Simulation summary

## MoPt [Pmma], +1% uniaxial strain along [100]
r²SCAN results
d_max from Pt to its first coordination shell: 2.822 Å
mean lateral strain ε_lat: -0.225 %